Computed values

[DFT (r2SCAN)] TlPd2Se3 [P-3m1]: density ρ = 7.66 g/cm³, formation energy with respect to competing phases = -47 meV atom⁻¹, cohesive energy per atom = 3.43 eV/atom
[DFT (r2SCAN)] Cs2InBSe5 [Cc]: density ρ = 4.30 g/cm³, formation energy with respect to competing phases = 52 meV atom⁻¹, cohesive energy per atom = 3.37 eV/atom
[DFT (r2SCAN)] Be11SiB2C4 [P-4m2]: density ρ = 2.47 g/cm³, formation energy with respect to competing phases = 48 meV atom⁻¹, cohesive energy per atom = 5.13 eV/atom
[DFT (PBE)] Hf2Ir5AlB2 [P4/mbm]: density ρ = 16.43 g/cm³, formation energy with respect to competing phases = 57 meV atom⁻¹, cohesive energy per atom = 7.38 eV/atom, electronic DOS g(E_F) = 0.35 per eV per atom
[r²SCAN+rVV10] BaCd2Sb2 [P-3m1]: density ρ = 6.26 g/cm³, formation energy with respect to competing phases = -58 meV atom⁻¹, cohesive energy per atom = 2.78 eV/atom
[DFT (r2SCAN)] Li3YP2 [P-3m1]: density ρ = 2.95 g/cm³, formation energy with respect to competing phases = -5 meV atom⁻¹, cohesive energy per atom = 3.76 eV/atom
[DFT (PBE)] HfNb3O6 [R-3], spin-restricted: density ρ = 6.47 g/cm³, cohesive energy per atom = 7.26 eV/atom
[DFT (r2SCAN)] RbGeH3 [R3m]: density ρ = 2.93 g/cm³, formation energy with respect to competing phases = 36 meV atom⁻¹, cohesive energy per atom = 2.48 eV/atom
[r²SCAN+U] CsTiCl3 [C2/m]: density ρ = 3.26 g/cm³
[r²SCAN+rVV10] CsBiSe2 [R-3m]: density ρ = 6.19 g/cm³, formation energy with respect to competing phases = -27 meV atom⁻¹, cohesive energy per atom = 3.11 eV/atom
[DFT (r2SCAN)] NaMgF3 [Im-3]: density ρ = 3.06 g/cm³, formation energy with respect to competing phases = 13 meV atom⁻¹, cohesive energy per atom = 4.58 eV/atom [measured: NaMgF3 (neighborite, Pnma): density = 3.06 g/cm³ (calculated from X-ray cell)]
[r²SCAN+U] Mn2F5 [C2]: density ρ = 3.90 g/cm³, formation energy with respect to competing phases = 20 meV atom⁻¹ [measured: Mn2F5 (phase not stated): density = 3.86 g/cm³ (powder, directly measured, not X-ray)]
[DFT (r2SCAN)] LiNi2B [R-3m]: density ρ = 5.53 g/cm³, cohesive energy per atom = 4.48 eV/atom, electronic DOS g(E_F) = 0.28 per eV per atom
[DFT (r2SCAN)] RbLaMo2O8 [P4/nnc]: density ρ = 4.59 g/cm³, formation energy with respect to competing phases = -27 meV atom⁻¹, cohesive energy per atom = 5.86 eV/atom
[r²SCAN+D4] AlOCl [Pmmn]: density ρ = 2.93 g/cm³, formation energy with respect to competing phases = 6 meV atom⁻¹ [measured: density = 2.6 g/cm³ (powder, X-ray density, X-ray diffraction)]
[DFT (r2SCAN)] β-Mg2P2O7 [C2/m]: density ρ = 3.15 g/cm³, cohesive energy per atom = 5.50 eV/atom [measured: Mg2P2O7 (monoclinic, P21/c): density = 3.058 g/cm³]
[r²SCAN+rVV10] Mg2SiS4 [I-42m]: density ρ = 2.11 g/cm³, formation energy with respect to competing phases = 70 meV atom⁻¹, cohesive energy per atom = 4.23 eV/atom
[r²SCAN+rVV10] FeVF8 [P21]: density ρ = 3.22 g/cm³, formation energy with respect to competing phases = 11 meV atom⁻¹, cohesive energy per atom = 4.51 eV/atom
[DFT (PBE)] Mn2IrPt [P4/mmm]: density ρ = 14.77 g/cm³, formation energy with respect to competing phases = 48 meV atom⁻¹, cohesive energy per atom = 5.52 eV/atom, electronic DOS g(E_F) = 0.76 per eV per atom
[r²SCAN+U] Cs2AgMoF6 [Fm-3m]: density ρ = 5.28 g/cm³
[DFT (r2SCAN)] MgGaSi [P4/nmm]: density ρ = 3.60 g/cm³, formation energy with respect to competing phases = 237 meV atom⁻¹, cohesive energy per atom = 2.96 eV/atom, electronic DOS g(E_F) = 0.35 per eV per atom
[DFT (PBEsol)] CuAu-ordered InGaSb2 [P-4m2]: density ρ = 5.630 g/cm³, nearest-neighbor distance averaged over all atoms = 2.707 Å, mean bond length at the Ga site for 4-fold coordination = 2.675 Å, mean bond length at the In site for 4-fold coordination = 2.801 Å
[DFT (r2SCAN)] ZnCo4Fe3O8 [R-3m]: density ρ = 6.48 g/cm³, formation energy with respect to competing phases = 191 meV atom⁻¹, cohesive energy per atom = 4.75 eV/atom, electronic DOS g(E_F) = 0.23 per eV per atom
[r²SCAN+U] melilite Sr2CoGe2O7: density ρ = 4.58 g/cm³, formation energy with respect to competing phases = -13 meV atom⁻¹
[r²SCAN+rVV10] Li2PdPt [P-6m2]: density ρ = 9.72 g/cm³, formation energy with respect to competing phases = 1 meV atom⁻¹, cohesive energy per atom = 3.94 eV/atom, electronic DOS g(E_F) = 0.29 per eV per atom
[DFT (r2SCAN)] K2WO4 [C2/m]: density ρ = 4.24 g/cm³, formation energy with respect to competing phases = -105 meV atom⁻¹, cohesive energy per atom = 5.38 eV/atom [measured: density = 4.208 g/cm³ (monoclinic)]
[r²SCAN+rVV10] Na2ZnTiSe4 [I-4]: density ρ = 3.66 g/cm³, formation energy with respect to competing phases = 90 meV atom⁻¹, cohesive energy per atom = 3.59 eV/atom
[DFT (r2SCAN)] Ta8Ir [R-3]: density ρ = 17.34 g/cm³, cohesive energy per atom = 8.07 eV/atom, electronic DOS g(E_F) = 0.81 per eV per atom
[DFT (PBE)] SnGe2CSi8 [Cm]: density ρ = 3.461 g/cm³, nearest-neighbor distance averaged over all atoms = 2.251 Å, unit-cell parameter a = 19.89 Å, unit-cell parameter b = 3.797 Å, unit-cell edge length c = 6.359 Å, lattice parameter β (conventional cell) = 90.30 degrees
[DFT (PBEsol)] LiAgGe [P6_3/mmc]: density ρ = 6.345 g/cm³, nearest-neighbor distance averaged over all atoms = 2.666 Å, unit-cell parameter a = 4.455 Å, unit-cell edge length c = 5.708 Å, mean bond length between the Ag site and its 7 nearest neighbours = 2.758 Å
[DFT (r2SCAN)] BaCa(CO3)2 [R-3c]: density ρ = 3.48 g/cm³, formation energy with respect to competing phases = 17 meV atom⁻¹, cohesive energy per atom = 6.07 eV/atom [measured: BaCa(CO3)2 (alstonite): density = 3.72 g/cm³ (single crystal, natural, about 10% Sr on Ba site)]
[DFT (PBE)] CaAu [Pnma]: density ρ = 7.64 g/cm³, formation energy with respect to competing phases = -41 meV atom⁻¹, cohesive energy per atom = 3.29 eV/atom, electronic DOS g(E_F) = 0.52 per eV per atom